First-principles data

crystal; space group; theory; remark; result
Fe₂PtNi₉; P4/mmm; PET-OMat-S (machine-learned potential); -; "unit cell volume 136.6 Å³; number of formula units Z 1"
CsTmS₂; R-3m; r²SCAN+rVV10; -; unit-cell volume (hexagonal axes, 12 atoms) 331.8 Å³
CaRh2Si2; I4/mmm; r²SCAN; -; unit cell volume (10 atoms) 166.0 Å³
Li₂AlBr₅; Pnnm; r²SCAN+rVV10; -; "conventional cell volume (Z = 4) 943.0 Å³; volume per atom 29.47 Å³"
YPd4Ge12; Im-3; r²SCAN; -; volume of the conventional unit cell (Z = 2) 641.2 Å³
4H-silicon carbide; -; PBEsol; -; cell volume V (Z = 4) 83.11 Å³
Mg₂SiGeSb₄; I-4; HSE06; -; "unit cell volume 491.1 Å³; number of formula units Z 2"
antimony tetroxide; P4₂/mnm; LAK; -; "unit cell volume 82.32 Å³; number of atoms in the cell 6"
Ag₂NiO₂; R-3m; r²SCAN+U; -; conventional cell volume (hexagonal axes, 15 atoms) 178.7 Å³
ReWS₂Se₂; Cm; rVV10; -; cell volume (Z = 2) 238.3 Å³
Hf2CSi; Pmmn; r²SCAN; doubtful; "unit cell volume 125.0 Å³; number of formula units Z 2"
Pd₂CuSn₄; C2/m; r²SCAN; -; volume of the unit cell (Z = 2) 290.8 Å³
CoPtGeSi; Pmc21; MACE-MPA-0 (machine-learned potential); -; cell volume (8 atoms) 113.4 Å³
YBiO4; I41/amd; PBEsol; -; "unit-cell volume 369.8 Å³; number of formula units Z 4; volume per atom 15.41 Å³"
Pb₃CdTe₄; Pm-3m; r²SCAN+rVV10; -; unit-cell volume (8 atoms) 260.2 Å³
ScWOs; Cmcm; r²SCAN+rVV10; -; "unit cell volume 413.8 Å³; number of formula units Z 8"
Zr₄NO; Cmmm; MACE-MPA-0 (machine-learned potential); -; "unit cell volume 196.3 Å³; number of atoms in the cell 12"
In3Ga2As5; Imm2; r²SCAN; -; "volume of the unit cell 521.7 Å³; number of formula units Z 2"
SrNiCuSi; R3m; SevenNet-l3i5 (machine-learned potential); -; unit cell volume (hexagonal axes, 12 atoms) 228.6 Å³
Mg₃MnO₄; I4/mmm; r²SCAN+U; -; "cell volume 156.8 Å³; number of atoms in the cell 16"
Ti₃CrC₄; Cmmm; r²SCAN; -; unit-cell volume (16 atoms) 157.0 Å³
Ge₅SbTe₄; I4/mmm; r²SCAN+rVV10; -; "volume of the conventional unit cell 510.6 Å³; number of formula units Z 2"
SrYGa; I4/mmm; HSE06; -; "unit cell volume 393.2 Å³; number of formula units Z 4"
brannerite-type ZnV2O6; C2/m; r²SCAN+rVV10; -; "cell volume V 193.9 Å³; number of formula units Z 2"